Simulation summary

According to r²SCAN, Ca4IrIn [C2/c] has an energy above hull of 0.0 meV/atom, a cohesive energy of 3.41 eV/atom, a states at Fermi level of 0.39 per eV per atom, an unenhanced Sommerfeld coefficient of 5.58 mJ/(mol K²), a density of 4.39 g/cm³ and a formation energy with spin-orbit coupling of -0.420 eV/atom.
At the r²SCAN level, orthorhombic La₄PtSi₃ [Pmm2] shows an energy above hull of 47 meV/atom, a cohesive energy of 5.31 eV/atom, a states at Fermi level of 0.62 per eV per atom, an unenhanced Sommerfeld coefficient of 11.60 mJ/(mol K²), a density of 6.65 g/cm³ and a formation energy with spin-orbit coupling of -0.884 eV/atom.
According to r2SCAN, harmonic, orthorhombic BaSiO₃ [P2₁2₁2₁] has a ratio of the lowest phonon gap's upper edge to its lower (1 if there is no gap) by r2SCAN of 1.06, a zero-point energy by r2SCAN of 77.1 meV per atom and a vibrational entropy at 298 K by r2SCAN of 110.5 J/(mol K). Experiment gives BaSiO3 (P212121) a standard entropy of 26.2 cal/(mol K) (298 K).
At the PBEsol+DMFT level, cubic Ti₆GaSi [Pm3̄] shows an electronic heat capacity coefficient γ of 33.704 mJ/(mol K²).
According to PBEsol+DMFT, AgCu2GaS4 [Pmn21] (on the lattice of AgCd2GaS4) has an electronic heat capacity coefficient γ of 23.784 mJ/(mol K²).
At the r²SCAN level, rhombohedral Dy [R3̄m] shows an energy above hull of 0.0 meV/atom, a states at Fermi level of 0.78 per eV per atom, an unenhanced Sommerfeld coefficient of 1.83 mJ/(mol K²), a density of 8.45 g/cm³ and a net moment without 4f moments of 0.00 μB per formula unit. Experimentally, Dy (P63/mmc) has a Sommerfeld coefficient of 4.5 mJ/(mol K²). Experimentally, Dy (hcp, P63/mmc) has a density of 8.55 g/cm³ (293 K).
At the r2SCAN+rVV10 level, orthorhombic Ca₂MgAs₂ [Cmc2₁] shows an isochoric heat capacity (50 K) of 32.0 J/(mol K), an isochoric heat capacity (100 K) of 76.5 J/(mol K), an isochoric heat capacity (200 K) of 108.0 J/(mol K), an isochoric heat capacity (298 K) of 116.5 J/(mol K), an isochoric heat capacity (600 K) of 122.5 J/(mol K) and an isochoric heat capacity (1000 K) of 124.0 J/(mol K).
According to r2SCAN, harmonic, Ni3Ge4 [C2/m] has a vibrational entropy at 298 K by r2SCAN of 223.3 J/(mol K), a highest phonon at Γ without the LO shift by r2SCAN of 299 cm⁻¹, a most imaginary phonon (negative, or 0 if there is none) by r2SCAN of 0 cm⁻¹, a lowest optical phonon at Γ (negative if imaginary) by r2SCAN of 105 cm⁻¹, a mean phonon frequency by r2SCAN of 175 cm⁻¹ and a zero-point energy by r2SCAN of 32.5 meV per atom.
According to r²SCAN, MgCdS2 [I-42d] has an isochoric heat capacity (50 K) of 25.6 J/(mol K), an isochoric heat capacity (100 K) of 51.6 J/(mol K), an isochoric heat capacity (200 K) of 80.0 J/(mol K), an isochoric heat capacity (298 K) of 90.0 J/(mol K), an isochoric heat capacity (600 K) of 97.2 J/(mol K) and an isochoric heat capacity (1000 K) of 98.8 J/(mol K).
According to r²SCAN, rhombohedral Ca₂Pd₅Au₁₂ [R3̄m] has an energy above hull of 29 meV/atom, a cohesive energy of 3.79 eV/atom, a states at Fermi level of 0.31 per eV per atom, an unenhanced Sommerfeld coefficient of 13.7 mJ/(mol K²), a density of 13.89 g/cm³ and a formation energy with spin-orbit coupling of -0.337 eV/atom.
According to r2SCAN+rVV10, trigonal Y₂GaSiI₂ [P3m1] has an energy above hull of 7 meV/atom, a cohesive energy of 4.43 eV/atom, a states at Fermi level of 0.19 per eV per atom, an unenhanced Sommerfeld coefficient of 2.70 mJ/(mol K²), a density of 5.27 g/cm³ and a formation energy with spin-orbit coupling of -1.183 eV/atom.
According to r²SCAN, tetragonal Ir₂VGa [P4/mmm] has an energy above hull of 7 meV/atom, a cohesive energy of 5.99 eV/atom, a states at Fermi level of 0.39 per eV per atom, an unenhanced Sommerfeld coefficient of 3.64 mJ/(mol K²), a density of 15.2 g/cm³ and a formation energy with spin-orbit coupling of -0.535 eV/atom.
According to r2SCAN+U, monoclinic La₂ZnMnO₆ [P2₁/c] has an isochoric heat capacity (50 K) of 34 J/(mol K), an isochoric heat capacity (100 K) of 89 J/(mol K), an isochoric heat capacity (200 K) of 164 J/(mol K), an isochoric heat capacity (298 K) of 201 J/(mol K), an isochoric heat capacity (600 K) of 235 J/(mol K) and an isochoric heat capacity (1000 K) of 244 J/(mol K).
According to r2SCAN+U, rhombohedral MnSi(BO₃)₂ [R3̄] has an isochoric heat capacity (50 K) of 9 J/(mol K), an isochoric heat capacity (100 K) of 39 J/(mol K), an isochoric heat capacity (200 K) of 99 J/(mol K), an isochoric heat capacity (298 K) of 142 J/(mol K), an isochoric heat capacity (600 K) of 205 J/(mol K) and an isochoric heat capacity (1000 K) of 231 J/(mol K).
According to r²SCAN, cubic Y₁₂Fe₆Zn [Im3̄] has an energy above hull of 111 meV/atom, a cohesive energy of 4.09 eV/atom, a states at Fermi level of 0.82 per eV per atom, an unenhanced Sommerfeld coefficient of 36.7 mJ/(mol K²) and a density of 5.20 g/cm³.
According to r²SCAN, monoclinic ZrAu₅ [C2/m] has an energy above hull of 71 meV/atom, a cohesive energy of 4.12 eV/atom, a states at Fermi level of 0.43 per eV per atom, an unenhanced Sommerfeld coefficient of 6.06 mJ/(mol K²), a density of 16.32 g/cm³ and a formation energy with spin-orbit coupling of -0.329 eV/atom.